Calculated properties

Formula & Space group & Method & Result \\
\hline
V12PbAs3 & Fm-3 & r2SCAN & unit cell volume (64 atoms) 876.2 Å³ \\
Li₂CdSi & F4̄3m, #216 & r2SCAN+rVV10 & unit cell volume 253.0 Å³; number of formula units Z 4 \\
Ni7InAs2 & I4/mmm & r2SCAN+rVV10 & unit cell volume (20 atoms) 256.2 Å³ \\
BaSrAuAs & F4̄3m, #216 & r2SCAN+rVV10 & unit cell volume 467.6 Å³; number of formula units Z 4; volume per atom 29.23 Å³ \\
PbGe₇ & Pmm2, #25 & PBE & unit cell volume (16 atoms) 416.5 Å³ \\
AgAuF₆ & P2₁/c, #14 & r2SCAN+rVV10 & unit cell volume 242.6 Å³; number of atoms in the cell 16 \\
Be₄Se₃O & P4̄3m, #215 & PBEsol & unit cell volume (8 atoms) 111.0 Å³; volume per atom 13.88 Å³ \\
LaPtInGa2 & F222 & r2SCAN+D3(BJ) & unit cell volume 410.4 Å³; number of formula units Z 4 \\